{"formula": "ZnIn5S8", "sg": "F-43m", "xc": "r2SCAN", "Zn 3d contribution to N(E_F) in states per eV per Zn atom": 0.002, "In 5s contribution to N(E_F) in states per eV per In atom": 0.23, "In 5p contribution to N(E_F) in states per eV per In atom": 0.070, "S 3p contribution to N(E_F) in states per eV per S atom": 0.10}
{"formula": "thallium yttrium vanadium chloride TlYVCl6", "sg": "P-31c, #163", "xc": "r²SCAN+U+rVV10", "ΔH_f [eV per atom]": -1.95}
{"formula": "Ag2CuSbSe4", "sg": "I-42m, #121", "xc": "r²SCAN+rVV10", "Im ε_inter at ħω = 0.5 eV": 20, "Im ε_inter at ħω = 0.75 eV": 12, "Im ε_inter at ħω = 1 eV": 10, "Im ε_inter at ħω = 1.25 eV": 9.0, "Im ε_inter at ħω = 1.5 eV": 5.9, "Im ε_inter at ħω = 2 eV": 3.7}
{"formula": "barium magnesium tantalum oxide Ba3MgTa2O9", "sg": "P-3m1, #164", "xc": "r2SCAN", "remark": "without LO-TO splitting", "highest phonon wavenumber at q = 0 (without LO–TO splitting) [cm^-1]": 812}
{"formula": "tetragonal InGaSb2(100) [zincblende (110)] grown on tetragonal SnO(001)", "xc": "r²SCAN+rVV10", "work of separation [J m-2]": 0.25, "minimum interfacial distance [Å]": 3.55, "dipole potential step across the interface [eV]": 0.10}
{"formula": "Y2ZnS4", "sg": "Pnma", "case": "neutral S vacancy, site 8d at 0.17 0.52 0.25, S-rich", "xc": "r2SCAN", "energy of formation with atoms fixed at their unrelaxed positions [eV]": 4.67, "net magnetic moment change Δμ [μ_B]": 0.0}
{"formula": "intermetallic V2FeRh3", "sg": "Cmmm, #65", "xc": "r2SCAN", "reflectivity for light of wavelength 450 nm [%]": 64, "reflectivity for light of wavelength 550 nm [%]": 66, "reflectivity for light of wavelength 633 nm [%]": 66, "reflectivity for light of wavelength 650 nm [%]": 66}
{"formula": "cadmium hafnium nitride CdHf4N3", "sg": "P6_3/mmc, #194", "xc": "r2SCAN", "magnetization M [μ_B/atom]": 0.00}
{"formula": "Na3VP3O9N", "sg": "P2_13, #198", "xc": "r²SCAN+U", "B/G ratio": 2.13, "longitudinal sound velocity v_L [km s⁻¹]": 5.70, "shear-wave speed c_s [km s⁻¹]": 3.06, "average sound velocity [km s⁻¹]": 3.42, "T_D [K]": 441, "κ_min [W/m·K]": 1.2}
{"formula": "silver magnesium aluminum selenide AgMg2AlSe4", "sg": "I-42m, #121", "xc": "GW (G0W0@r²SCAN)", "theoretical band gap [eV]": 3.44}
{"formula": "silver gallium aluminum oxide Ag2GaAlO4", "sg": "P-3m1, #164", "case": "aluminum-site silicon", "xc": "r²SCAN with HSE06 band edges", "remark": "further charges may be stable", "(0/+) thermodynamic transition level above the valence band edge [eV]": 2.37, "(0/+) thermodynamic transition level below the conduction band edge [eV]": 0.06}
{"formula": "intermetallic SrCuSn4", "sg": "P2_1/m, #11", "xc": "r2SCAN", "DOS(E_F) [per eV per atom]": 0.43}
{"formula": "lithium palladium chromium oxide Li4PdCrO6", "sg": "C2, #5", "xc": "r2SCAN", "E_hull [meV atom⁻¹]": 50, "cohesive energy [eV per atom]": 4.41, "crystallographic density D_x [g/cm^3]": 4.49}
{"formula": "intermetallic Sr2Zn4In3Al", "sg": "P-4m2, #115", "xc": "r2SCAN", "Al 3p orbital occupancy per atom": 2.8, "occupied Al 3p band center relative to the Fermi level [eV]": -2.62}
{"formula": "lanthanum scandium ruthenium oxide LaScRuO6", "sg": "P312, #149", "xc": "r2SCAN", "B/G ratio": 2.87, "longitudinal sound velocity v_L [km s⁻¹]": 6.22, "shear-wave speed c_s [km s⁻¹]": 3.03, "average sound velocity [km s⁻¹]": 3.41, "T_D [K]": 423, "κ_min [W/m·K]": 1.2}
{"formula": "intermetallic ScMg2Ru", "sg": "Immm, #71", "xc": "r2SCAN", "Im ε_inter at ħω = 0.5 eV": 9.9, "Im ε_inter at ħω = 0.75 eV": 18, "Im ε_inter at ħω = 1 eV": 24, "Im ε_inter at ħω = 1.25 eV": 34, "Im ε_inter at ħω = 1.5 eV": 35, "Im ε_inter at ħω = 2 eV": 20}